MnNbAs2 (P-3m1) by GGA-PBE (remark: doubtful: it relaxed to a cell whose proportions differ from the given one's by over 8%) → volume of the unit cell (4 atoms) 70.41 Å³, volume per atom 17.60 Å³